Computed values

In4Al2AsPSb4 (C2), at 2 GPa by LDA -> cell volume per atom 28 Å3/atom
Ca2MgPd (P4/mmm, no. 123) by r2SCAN -> ε1 at 633 nm -9.1, ε2 at 633 nm 5.4
Ba5Pt5Zn2 (C2/m, no. 12) by r2SCAN -> N(EF) 0.24 per eV per atom
Sr2GaSiP (P21/m, no. 11), at 600 K by r2SCAN+rVV10 -> median free path ℓ of the phonons that carry heat 11 nm, median speed of heat-carrying phonons 2.2 km s⁻¹, median τ of heat-carrying phonons 5.1 ps
Rb2MgH4 (I4/mmm, no. 139) by AM05 -> VRH-averaged elastic modulus E 40.56 GPa, C11 45.52 GPa, C12 13.15 GPa, C33 35.91 GPa
Pb3SnSe4 (010) surface (C2/m, no. 12), 10.7 Å film by r2SCAN -> average nearest-neighbour interatomic distance 2.888 Å, distance between the top and bottom atomic planes of the slab 8.539 Å, separation of the closest pair of atoms 2.761 Å
TlAsP2Se6 (P21, no. 4) by r2SCAN+rVV10 -> computed minimum direct band gap with spin-orbit coupling 1.56 eV
In2GaNpCl6 (R3) by r2SCAN+rVV10 shifted to the HSE06 gap -> optical absorption edge at 1 μm⁻¹ (direct transitions only) 3.29 eV, computed absorption onset relative to the band gap 0.11 eV, optical absorption edge at 10 μm⁻¹ (direct transitions only) 4.61 eV, coefficient of direct absorption for 589 nm light 0.00 per μm, photovoltaic efficiency limit of a 0.5 μm film from direct optical transitions 1.7 %